Computed values

Calculations on N_{O} in tetragonal lithium metaborate (#122) (in the growth that favours it most) with r2SCAN with HSE06 band edges yield a ΔEf(q = +3) with the Fermi energy at the VBM of 0.07 eV, a ΔEf(q = +2) with the Fermi energy at the VBM of -0.35 eV, a ΔEf(q = +1) with the Fermi energy at the VBM of 1.04 eV, a ΔEf(q = 0) with the Fermi energy at the VBM of 2.70 eV and a ΔEf(q = -1) with the Fermi energy at the VBM of 6.15 eV.

Calculations on Co_{Cd} in hexagonal cadmium sulfide (#186) (site 2b at 1/3 2/3 0.17, in the growth that favours it most) with r2SCAN+rVV10 with HSE06 band edges (remark: further charges may be stable) yield a ΔEf(q = +3) with the Fermi energy at the VBM of 0.83 eV, a ΔEf(q = +1) with the Fermi energy at the VBM of -0.05 eV, a ΔEf(q = 0) with the Fermi energy at the VBM of 0.18 eV and a ΔEf(q = -1) with the Fermi energy at the VBM of 2.77 eV.